r²SCAN run on Sc3RuIn3Si2 (space group No. 189) finished: ε_2^inter(3 eV) = 22, ε_2^inter(5 eV) = 9.6
r²SCAN run on CrMnFeAs (space group No. 216) finished: ε_2^inter(0.5 eV) = 25, ε_2^inter(0.75 eV) = 22, ε_2^inter(1 eV) = 18, ε_2^inter(1.25 eV) = 21, ε_2^inter(1.5 eV) = 19, ε_2^inter(2 eV) = 31
r²SCAN run on Y3MgN (space group No. 167) finished: ε_2^inter(0.5 eV) = 38, ε_2^inter(0.75 eV) = 27, ε_2^inter(1 eV) = 16, ε_2^inter(1.25 eV) = 15, ε_2^inter(1.5 eV) = 13, ε_2^inter(2 eV) = 15
r2SCAN+rVV10 run on CaIn3Bi4 (space group No. 12) finished: ε_2^inter(3 eV) = 13, ε_2^inter(5 eV) = 4.1
r²SCAN run on LaPd2Al10 (space group Fmmm) finished: ε_2^inter(3 eV) = 15, ε_2^inter(5 eV) = 6.5
r²SCAN run on Ti6WGa5 (space group No. 12) finished: ε_2^inter(3 eV) = 16, ε_2^inter(5 eV) = 11
r²SCAN run on La5Mg2Ru3 (space group No. 199) finished: ε_2^inter(3 eV) = 17, ε_2^inter(5 eV) = 6.0
r²SCAN run on SrCaMg (space group I4mm) finished: ε_2^inter(0.5 eV) = 44, ε_2^inter(0.75 eV) = 27, ε_2^inter(1 eV) = 21, ε_2^inter(1.25 eV) = 17, ε_2^inter(1.5 eV) = 8.0, ε_2^inter(2 eV) = 4.8
r²SCAN run on TaPt6Zn (space group No. 123) finished: ε_2^inter(0.5 eV) = 13, ε_2^inter(0.75 eV) = 22, ε_2^inter(1 eV) = 39, ε_2^inter(1.25 eV) = 41, ε_2^inter(1.5 eV) = 41, ε_2^inter(2 eV) = 29
r²SCAN run on ThPtSi (space group I41md) finished: ε_2^inter(0.5 eV) = 39, ε_2^inter(0.75 eV) = 34, ε_2^inter(1 eV) = 37, ε_2^inter(1.25 eV) = 20, ε_2^inter(1.5 eV) = 16, ε_2^inter(2 eV) = 14
r²SCAN run on Ca2Mg3Pd (space group No. 166) finished: ε_2^inter(0.5 eV) = 74, ε_2^inter(0.75 eV) = 52, ε_2^inter(1 eV) = 22, ε_2^inter(1.25 eV) = 18, ε_2^inter(1.5 eV) = 12, ε_2^inter(2 eV) = 5.8
r²SCAN run on Ca3Ni2Ge4 (space group No. 12) finished: ε_2^inter(3 eV) = 13, ε_2^inter(5 eV) = 6.6
r²SCAN run on La4Pd2In5 (space group No. 10) finished: ε_2^inter(0.5 eV) = 79, ε_2^inter(0.75 eV) = 48, ε_2^inter(1 eV) = 37, ε_2^inter(1.25 eV) = 27, ε_2^inter(1.5 eV) = 22, ε_2^inter(2 eV) = 16
r²SCAN run on Ti5Os2 (space group No. 166) finished: ε_2^inter(0.5 eV) = 39, ε_2^inter(0.75 eV) = 35, ε_2^inter(1 eV) = 23, ε_2^inter(1.25 eV) = 19, ε_2^inter(1.5 eV) = 22, ε_2^inter(2 eV) = 23
r²SCAN run on Y2MgAu2 (space group No. 127) finished: ε_2^inter(0.5 eV) = 62, ε_2^inter(0.75 eV) = 39, ε_2^inter(1 eV) = 38, ε_2^inter(1.25 eV) = 26, ε_2^inter(1.5 eV) = 20, ε_2^inter(2 eV) = 9.1
r²SCAN run on ScPt5 (space group No. 12) finished: ε_2^inter(3 eV) = 19, ε_2^inter(5 eV) = 8.2
r²SCAN run on double perovskite Ba2DyReO6 finished: ε_2^inter(0.5 eV) = 0.50, ε_2^inter(0.75 eV) = 0.03, ε_2^inter(1 eV) = 0.04, ε_2^inter(1.25 eV) = 3.2, ε_2^inter(1.5 eV) = 7.1, ε_2^inter(2 eV) = 0.02
r²SCAN run on Mg6RhBi2 (space group P-62m) finished: ε_2^inter(0.5 eV) = 41, ε_2^inter(0.75 eV) = 30, ε_2^inter(1 eV) = 16, ε_2^inter(1.25 eV) = 15, ε_2^inter(1.5 eV) = 17, ε_2^inter(2 eV) = 17
r²SCAN run on Y2IrAu3Al4 (space group No. 115) finished: ε_2^inter(3 eV) = 9.2, ε_2^inter(5 eV) = 7.3
r²SCAN run on Ni3ZnB2 (space group No. 12) finished: ε_2^inter(3 eV) = 14, ε_2^inter(5 eV) = 9.1
r²SCAN run on BiScTaO6 (space group No. 102) finished: ε_2^inter(3 eV) = 1.8, ε_2^inter(5 eV) = 2.6
r2SCAN+rVV10 run on Th3P4-type La3Se4 finished: ε_2^inter(0.5 eV) = 6.0, ε_2^inter(0.75 eV) = 7.9, ε_2^inter(1 eV) = 5.8, ε_2^inter(1.25 eV) = 2.8, ε_2^inter(1.5 eV) = 2.5, ε_2^inter(2 eV) = 1.5
r2SCAN+rVV10 run on La8As3Te4S (space group No. 166) finished: ε_2^inter(3 eV) = 5.4, ε_2^inter(5 eV) = 8.5
r²SCAN run on BaAg6Ga2 (space group No. 123) finished: ε_2^inter(0.5 eV) = 64, ε_2^inter(0.75 eV) = 55, ε_2^inter(1 eV) = 35, ε_2^inter(1.25 eV) = 29, ε_2^inter(1.5 eV) = 21, ε_2^inter(2 eV) = 16
r²SCAN run on Zr4O (space group No. 221) finished: ε_2^inter(3 eV) = 11, ε_2^inter(5 eV) = 6.7
r²SCAN run on Zr8C3N2 (space group No. 12) finished: ε_2^inter(3 eV) = 11, ε_2^inter(5 eV) = 7.5
r²SCAN run on Pd12ZnBi3 (space group No. 123) finished: ε_2^inter(0.5 eV) = 43, ε_2^inter(0.75 eV) = 48, ε_2^inter(1 eV) = 47, ε_2^inter(1.25 eV) = 44, ε_2^inter(1.5 eV) = 42, ε_2^inter(2 eV) = 39
r²SCAN run on La2RuRh3P4 (space group No. 115) finished: ε_2^inter(0.5 eV) = 43, ε_2^inter(0.75 eV) = 26, ε_2^inter(1 eV) = 20, ε_2^inter(1.25 eV) = 22, ε_2^inter(1.5 eV) = 22, ε_2^inter(2 eV) = 16
r²SCAN run on Sr2AuAl7 (space group No. 115) finished: ε_2^inter(3 eV) = 19, ε_2^inter(5 eV) = 4.5
r²SCAN run on MgCu5 (space group No. 12) finished: ε_2^inter(0.5 eV) = 67, ε_2^inter(0.75 eV) = 17, ε_2^inter(1 eV) = 7.8, ε_2^inter(1.25 eV) = 4.9, ε_2^inter(1.5 eV) = 3.4, ε_2^inter(2 eV) = 3.7
r2SCAN+rVV10 run on Nb2PtSe2S4 (space group No. 12) finished: ε_2^inter(3 eV) = 9.9, ε_2^inter(5 eV) = 12
r²SCAN run on MgAl5 (space group Amm2) finished: ε_2^inter(3 eV) = 4.7, ε_2^inter(5 eV) = 1.0